{"formula": "orthorhombic Ag₁₀Au₂In₃Bi", "sg": "Pmmm", "xc": "HSE06", "electronic density of states near the Fermi level (within about 0.4 eV) [states/eV per atom]": 0.244}
{"formula": "tetragonal BaDy₂PdO₅", "sg": "P4/mbm", "case": "Ba vacancy (V_{Ba})", "xc": "r²SCAN with HSE06 band edges", "remark": "further charges may be stable; 4f levels left out", "(-1/-2) level relative to the valence band maximum [eV]": 0.85, "(-1/-2) level's depth below the conduction band minimum [eV]": 3.04}
{"formula": "tetragonal NaNiTl₂F₆", "sg": "I4/mmm", "xc": "PBEsol+DMFT", "largest lasting magnetic moment of any d shell in the paramagnetic regime [μB]": 1.833, "largest instantaneous d-shell moment m_inst [μB]": 1.874}
{"formula": "Zr3TiN4", "sg": "I4/mmm", "case": "(100) surface, 9.0 Å film", "xc": "HSE06", "remark": "doubtful: it includes the strain energy of another functional's geometry", "surface energy σ [J m-2]": 1.5}
{"formula": "tetragonal Zr₂CoCuSn₂", "sg": "P4̄m2", "case": "temperature: 300", "xc": "HSE06", "lattice thermal conductivity along the most conductive direction at room temperature from the Boltzmann transport equation with HSE06 [W m⁻¹ K⁻¹]": 13.34, "Tr(κ_L)/3 of the isotope-pure crystal at room temperature from the phonon Boltzmann equation with HSE06 [W m⁻¹ K⁻¹]": 13.03, "fraction of the scattering of heat-carrying phonons arising from four-phonon (4ph) processes in an HSE06 Boltzmann transport calculation at room temperature [%]": 3.4, "thermal-conductivity-weighted median phonon mean free path at room temperature from HSE06 BTE calculations [nm]": 41.9, "κ_L along a at room temperature (HSE06, BTE) [W m⁻¹ K⁻¹]": 13.34, "lattice thermal conductivity along the b axis at room temperature from the Boltzmann transport equation with HSE06 [W m⁻¹ K⁻¹]": 13.34}
{"formula": "orthorhombic ErPdSn", "sg": "Pnma", "xc": "r2SCAN", "plasma energy [eV]": 3.91, "Fermi velocity v_F (rms) [×10⁵ m/s]": 5.63, "product of electrical resistivity ρ and carrier mean free path λ [×10⁻¹⁶ Ω m²]": 18.9, "min. plasma freq. [eV]": 3.54, "ħω_p (max) [eV]": 4.40, "resistivity scaling figure of merit ρλ for the best axis [×10⁻¹⁶ Ω m²]": 14.7}
{"formula": "cubic PtIn₆Ge₂O₉", "sg": "Fm3̄m", "xc": "r2SCAN", "specific heat c at room temperature [J/(g K)]": 0.318}
{"formula": "orthorhombic Cd₂OSe(100) surface", "sg": "Cmc2₁", "case": "d_slab = 7.5 Å", "xc": "HSE06", "theoretical E_g (direct) [eV]": 2.213}
{"formula": "TiSi2-type TiGe₂", "case": "dilute Sb impurity", "xc": "r2SCAN", "remark": "it replaces Ge", "solution energy E_sol at solute saturation [eV]": 0.49, "solute misfit volume [Å³ per solute atom]": 7.9}
{"formula": "α-SmB₃O₆", "xc": "r2SCAN", "Fröhlich α (electrons)": 5.29, "conduction-band polaron binding energy [meV]": 417, "dimensionless Fröhlich hole–phonon coupling constant": 4.63, "stabilisation energy of the hole polaron [meV]": 356, "mean polar LO phonon energy [meV]": 72}
{"formula": "monoclinic Ba₆PTe₂Br₃", "sg": "C2/m", "xc": "r²SCAN+rVV10", "number of electrons in occupied 5p states per Ba atom": 5.9, "barycentre of the filled part of the Ba 5p band referenced to the Fermi energy [eV]": -14.89, "number of electrons in occupied 3p states per P atom": 5.0, "barycentre of the filled part of the P 3p band referenced to the Fermi energy [eV]": -2.30, "number of electrons in occupied 5s states per Te atom": 1.8, "barycentre of the filled part of the Te 5s band referenced to the Fermi energy [eV]": -11.79}
{"formula": "tetragonal K₂PtBr₄", "sg": "P4/mmm", "xc": "r²SCAN+rVV10 shifted to the HSE06 gap", "refractive index n (λ → ∞)": 1.83, "high-frequency dielectric constant": 3.33, "RI at 589 nm": 1.87, "double refraction at long wavelengths": 0.216, "589 nm birefringence": 0.246, "V_d": 24}
{"formula": "monoclinic NbSe₃", "sg": "P2₁/m", "xc": "r²SCAN+rVV10", "ΔH_f [eV atom⁻¹]": -0.8}
{"formula": "trigonal ordered HfSe₀.₅S₁.₅", "sg": "P3̄m1", "case": "hole carriers", "xc": "HSE06+SOC", "Seebeck coefficient S at T = 600 K and doping concentration 1e+18 cm⁻³ [μV/K]": 645, "Seebeck coefficient S at T = 600 K and doping concentration 1e+19 cm⁻³ [μV/K]": 447, "Seebeck coefficient S at T = 600 K and doping concentration 1e+20 cm⁻³ [μV/K]": 253, "Seebeck coefficient S at T = 600 K and doping concentration 1e+21 cm⁻³ [μV/K]": 84}
{"formula": "Ce(001) on ZrO2-ended BaZrO3(001) (cubic perovskite structure)", "xc": "r²SCAN+rVV10", "remark": "this method failed a lab check: a work of adhesion's change between two substrates", "work of separation (WoS) [J m-2]": 1.53, "adhesion work (no more than twice the surface energy of the metal) [J m-2]": 1.53, "wetting angle θ [deg]": 87.2}
{"formula": "CaIrO3-type MgGeO₃", "case": "substitutional Mo impurity at the Mg site (Mo_{Mg}), 1 out of 6", "xc": "PBEsol", "substitution energy E_sub [eV]": 6.0}
{"formula": "monoclinic BaPt₂O₅", "sg": "C2/c", "xc": "r2SCAN", "ΔH_f [eV atom⁻¹]": -1.3}
{"formula": "rhombohedral ZnInGaO₄", "sg": "R3m", "case": "mobile electrons", "xc": "r²SCAN+SOC", "Seebeck coefficient S at T = 600 K and doping concentration 1e+18 cm⁻³ [μV/K]": -395, "Seebeck coefficient S at T = 600 K and doping concentration 1e+19 cm⁻³ [μV/K]": -206, "Seebeck coefficient S at T = 600 K and doping concentration 1e+20 cm⁻³ [μV/K]": -67}
{"formula": "tetragonal Sn (110)/trigonal HfS₂ (0001) interface", "xc": "r²SCAN+rVV10", "shortest film–substrate distance [angstrom]": 3.00, "interface dipole Δ [eV]": -0.68}
{"formula": "Mg8B5N10I", "sg": "Imma", "case": "interstitial H, in the growth that favours it most", "xc": "r²SCAN with HSE06 band edges", "E_form (E_F at midgap) [eV]": 1.06}
{"formula": "monoclinic Sr₂Ti₆O₁₃", "sg": "C2/m", "xc": "r²SCAN+U", "pressure dependence ∂ν_i/∂P of the highest-frequency vibration [cm-1/GPa]": 8.3, "mode Grüneisen parameter of the highest-frequency phonon": 1.22, "minimum mode Grüneisen parameter for frequencies at or above 50 cm-1": -0.7, "K [GPa]": 126}
{"formula": "Y3ZrPd12", "sg": "P4/mmm", "xc": "r2SCAN", "average QTAIM charge of Y [e]": 1.73, "average QTAIM charge of Zr [e]": 1.82, "average QTAIM charge of Pd [e]": -0.58}
{"formula": "K2NiF4-type Ba₂ZrO₄", "case": "hole carriers", "xc": "r²SCAN+SOC", "Seebeck coefficient S at room temperature and doping concentration 1e+18 cm⁻³ [μV/K]": 708, "Seebeck coefficient S at room temperature and doping concentration 1e+19 cm⁻³ [μV/K]": 510, "Seebeck coefficient S at room temperature and doping concentration 1e+20 cm⁻³ [μV/K]": 314, "Seebeck coefficient S at room temperature and doping concentration 1e+21 cm⁻³ [μV/K]": 136}
{"formula": "tetragonal BaGaAlTe₄", "sg": "P4/nbm", "case": "Al vacancy (V_{Al}), Δμ at the growth limit of lowest defect ΔH_f", "xc": "r²SCAN+rVV10 with HSE06 band edges", "remark": "further charges may be stable", "E_form (E_F at midgap) [eV]": 2.04}